| Compound | Space group | Functional | Cell volume (Z = 1) [Å³] | Volume per atom [Å³] |
|---|---|---|---|---|
| L10 FePt | P4/mmm | GGA-PBEsol | 26.82 | 13.41 |